{"compound": "chalcopyrite AgAlS2", "space_group": "I-42d", "experiment": "refractive index 2.3 (chalcopyrite)", "method": "DFT (r2SCAN)", "electronic permittivity": 5.26, "ionic permittivity": 2.35, "refractive index": 2.29, "birefringence": 0.076, "reflectance below the gap": 0.154, "electronic polarisability [Å³ per formula unit]": 11.9}
{"compound": "TaP(001)/triclinic HfZrO4(001) [baddeleyite (001)] junction", "method": "r²SCAN+rVV10", "shortest distance across [Å]": 1.98}
{"compound": "Ge5SiSn6", "space_group": "P3m1", "method": "DFT (LDA)", "density of states within about 0.4 eV of the Fermi level [states/eV per atom]": 0.177}
{"compound": "pyrochlore Ir2Lu2O7", "method": "DFT (r2SCAN)", "states at the Fermi level per eV per atom of its element (Lu 5d)": 0.030, "states at the Fermi level per eV per atom of its element (Lu 4f)": 0.002, "states at the Fermi level per eV per atom of its element (Ir 5d)": 0.87, "states at the Fermi level per eV per atom of its element (O 2p)": 0.11}
{"compound": "Al2Ge2O7", "space_group": "C2/c", "method": "DFT-PBEsol", "bulk modulus [GPa]": 109}
{"compound": "Mg8Ir2Cu", "space_group": "C2/m", "method": "DFT (r2SCAN)", "reflectance (450 nm) [%]": 61, "reflectance (550 nm) [%]": 59, "reflectance (633 nm) [%]": 60, "reflectance (650 nm) [%]": 62}
{"compound": "hexagonal F3MgRb", "space_group": "P6_3/mmc", "system": "S(F) center, 12k site at (0.17, 0.33, 0.58), growth conditions most favorable to the defect", "method": "r²SCAN with HSE06 band edges", "remark": "further charges may be stable", "formation energy with Fermi level at valence band top (charge 0) [eV]": 2.98, "formation energy with Fermi level at valence band top (charge -1) [eV]": 8.22}
{"compound": "K2CmF7", "space_group": "C2/c", "method": "hybrid DFT (HSE06)", "calculated least direct gap [eV]": 1.00, "calculated band gap with spin-orbit coupling [eV]": 1.02}
{"compound": "Hf2Zn3", "space_group": "Cmcm", "method": "DFT (r2SCAN)", "shear modulus [GPa]": 76, "Young's modulus [GPa]": 189}
{"compound": "CoSiY", "space_group": "P4/nmm", "method": "DFT (r2SCAN)", "field gradient Vzz (Si) [×10²¹ V/m²]": 0.68, "field gradient's asymmetry (Si)": 0.28}
{"compound": "FeHfMn2SiTi", "space_group": "Cmc2_1", "method": "DFT (r2SCAN)", "volume [Å³/atom]": 14.1}
{"compound": "AlV7", "space_group": "R-3m", "method": "DFT (r2SCAN)", "resistivity times mean free path along worst axis [×10⁻¹⁶ Ω m²]": 9.52, "spin polarisation of current [%]": 8}
{"compound": "In2Pd5Sb", "space_group": "I4/mmm", "method": "DFT (r2SCAN)", "reflectance (450 nm) [%]": 45, "reflectance (550 nm) [%]": 52, "reflectance (633 nm) [%]": 58, "reflectance (650 nm) [%]": 60}
{"compound": "CaO11Si4V", "space_group": "Pna2_1", "method": "r²SCAN+U", "mean Bader charge (Ca) [e]": 1.65, "mean Bader charge (V) [e]": 2.12, "mean Bader charge (Si) [e]": 3.34, "mean Bader charge (O) [e]": -1.56}
{"compound": "Ba2BiO6Tc", "space_group": "I4/m", "method": "DFT (r2SCAN)", "electron density of states mass [m_e]": 4.4, "effective density of conduction states at 300 K [per cm³]": 2.3e+20, "distance to the next conduction band of its spin [eV]": 0.76, "hole mass [m_e]": 6.2, "hole density of states mass [m_e]": 12, "effective density of valence states at 300 K [per cm³]": 1.1e+21}
{"compound": "Ca2In on CdZnTe2(110)", "method": "r²SCAN with HSE06 band edges", "remark": "this method failed its lab check", "hole barrier [eV]": 1.44}
{"compound": "BaAu2SiSe3S", "space_group": "P1", "method": "DFT (r2SCAN)", "powder d [pm/V]": 9.72, "largest d with pump and harmonic polarised alike [pm/V]": 16.6, "Miller ratio [pm/V]": 0.055}
{"compound": "C3H3InO6", "space_group": "P63", "system": "self-trapped hole", "method": "r²SCAN+rVV10", "trapping energy [eV]": 1.08, "level above valence band [eV]": 3.10, "distortion energy [eV]": 2.02}
{"compound": "Br7Cs3Ru", "space_group": "P4/mbm", "method": "r²SCAN+rVV10", "nearest neighbours (Ru–Br) [Å]": 2.48, "nearest neighbours (Cs–Br) [Å]": 3.57}
{"compound": "CoGaNbNi", "space_group": "F-43m", "method": "DFT (r2SCAN)", "interband ε2 (0.5 eV)": 42, "interband ε2 (0.75 eV)": 61, "interband ε2 (1 eV)": 51, "interband ε2 (1.25 eV)": 28, "interband ε2 (1.5 eV)": 19, "interband ε2 (2 eV)": 17}
{"compound": "NSc", "space_group": "P4_2/mnm", "system": "at the lattice parameters of GaN", "experiment": "unstrained NSc (Fm-3m): band gap 0.9 eV", "method": "HSEsol", "calculated band gap [eV]": 2.71}
{"compound": "Mn3O10Sr4", "space_group": "Cmce", "method": "r²SCAN+U", "nearest neighbours (Mn–O) [Å]": 1.79, "nearest neighbours (Sr–O) [Å]": 2.41}
{"compound": "Se in place of Si at the interface of C49-TiSi2(010) on Si(001)", "system": "1.69×10¹⁴ per cm²", "method": "DFT (r2SCAN)", "remark": "the contact is strongly strained; the reference site may not be converged; a lone dopant may differ; an idealized interface; this method failed its lab check", "segregation energy (from the interior of Si) [eV]": -2.84, "segregation energy (from the interior of C49-TiSi2) [eV]": -2.66, "partition energy (inside C49-TiSi2 less inside Si) [eV]": -0.18}
{"compound": "Sb2Se3", "space_group": "C2/m", "method": "r²SCAN+rVV10", "mean Bader basin volume (Sb) [Å³]": 23.0, "mean Bader basin volume (Se) [Å³]": 30.9}
{"compound": "(100)-oriented ordered PbSe0.5Te0.5 surface", "space_group": "P4/nmm", "system": "t_film = 8.9 Å", "method": "hybrid DFT (HSE06)", "mean distance to the nearest neighbour [Å]": 2.952, "distance between the film's outermost nuclei [Å]": 7.314, "shortest distance between two atoms [Å]": 2.870}
{"compound": "Ba2F8Mo", "space_group": "C2/m", "method": "r²SCAN+U", "formation energy [eV/atom]": -3.56}
{"compound": "HfS2Se2Ta", "space_group": "P3m1", "system": "neutral Se(S) center (next to 3 Ta), supercell size: 24 atoms, reference: pure elements", "method": "PET-OMat-S (machine-learned potential)", "remark": "doubtful: it includes the strain energy of another functional's geometry", "formation energy [eV]": 0.33}
{"compound": "RuPdGe2Si2", "space_group": "R-3m", "method": "DFT (r2SCAN)", "volume [Å³/atom]": 16.4}
{"compound": "TeY2", "space_group": "C2/m", "method": "r²SCAN+rVV10", "bulk modulus [GPa]": 58}
{"compound": "InGaZnO4", "space_group": "P2/m", "system": "Li on Zn's site next to a vacancy of Zn, an ordered alloy", "method": "hybrid DFT (HSE06)", "remark": "shallow levels aren't counted", "lowest stable charge [e]": -3}
{"compound": "BaMg2Au", "system": "(001) film, about 13 Å thick (on the ordered crystal's own axes), with Li for the outermost Mg", "method": "DFT (r2SCAN)", "work function [eV]": 2.76}
{"compound": "Ba2HP", "space_group": "P2_1/c", "method": "r²SCAN+rVV10", "elastic constant (C46) [GPa]": -2.7}